At the r2SCAN+U level, Fr2LiCeCl6 (Fm-3m, cubic) shows a VB1–VB2 splitting in the spin channel of the VBM of 2.06 eV and an energy spacing ΔE between the α- and β-spin valence-band tops of 2.08 eV. At the r2SCAN meta-GGA level, CaLa2Ag9 (R-3m, rhombohedral) shows a PDOS(E_F) of calcium 3d orbitals per eV per atom of Ca of 0.40, a PDOS(E_F) of lanthanum 5d orbitals per eV per atom of La of 1.62, a PDOS(E_F) of lanthanum 4f orbitals per eV per atom of La of 0.22 and a PDOS(E_F) of silver 4d orbitals per eV per atom of Ag of 0.057. According to HSE06 hybrid DFT, ZrPd4Au4 (I4/mmm, tetragonal) has a computed energy gap of 0.0 eV. At the r2SCAN+rVV10 level, Rb3LaAc2Se6 (C2/m) shows a mean atomic volume of 35 Å³/atom. At the r2SCAN meta-GGA level, SrRuO3 (SRO) (C2/c, monoclinic) shows an E_form of -1.9 eV atom⁻¹. According to r2SCAN meta-GGA, TlPuO(AsO4) (C2/c, monoclinic) has an effective valence band density of states (300 K) of 8.6e+20 cm^-3, a VB1–VB2 splitting in the spin channel of the VBM of 0.20 eV and an energy spacing ΔE between the α- and β-spin valence-band tops of 1.03 eV. At the r2SCAN meta-GGA level, MgAgP (P4/nmm) shows an elastic stiffness coefficient c44 of 39.96 GPa, a VRH Poisson's ratio of 0.310, an isotropic aggregate V_P of 5.154 km s⁻¹, a S-wave velocity of the polycrystalline material of 2.703 km s⁻¹ and a Debye temperature from elastic constants of 345.9 K. At the r2SCAN shifted to the HSE06 gap level, K2Al2O(OH)6 (Aea2, orthorhombic) shows an absorption threshold for vertical transitions at α = 1 μm⁻¹ of 6.89 eV, a computed absorption onset energy minus bandgap of 0.49 eV, an absorption threshold for vertical transitions at α = 10 μm⁻¹ of 7.63 eV, an optical absorption coefficient for vertical transitions at a wavelength of 589 nm of 0.00 per μm and a limiting efficiency of a 0.5-micrometre-thick solar cell based on the direct absorption spectrum of 0.0 %. At the r2SCAN+rVV10 level, C5H4NBr3 (C2/m, monoclinic) shows a convex hull distance ΔE_hull of 248 meV per atom, an atomization energy per atom of 4.43 eV atom⁻¹ and a density of 2.60 g/cm^3. According to r2SCAN meta-GGA, CeYO2S (P3m1, trigonal) has a magnetization of 0.13 T. At the r2SCAN+SOC level, SnSiSe4 (P-42c, tetragonal) (remark: The undoped crystal's own electrons and holes change the coefficient by 10 μV/K or more up to 10¹⁸ per cm³ at 600 K and up to 10¹⁹ at 900 K, and the second set's often at heavier doping and lower temperature too. Those values, of which some even have their sign reversed, hang on the gap, and on giving electrons and holes the same relaxation time. r2SCAN usually makes a gap too narrow. HSE06 gives these bands a gap of 1.22 eV) shows an intrinsic conductivity per unit relaxation time (σ/τ) at T = 600 K of 0.0097 ×10¹⁸ per Ω m s and an intrinsic conductivity per unit relaxation time (σ/τ) at T = 900 K of 0.17 ×10¹⁸ per Ω m s. According to r2SCAN+SOC, LiY2CrO6 (P21/c, monoclinic) has a spin magnetization of 0.11 T.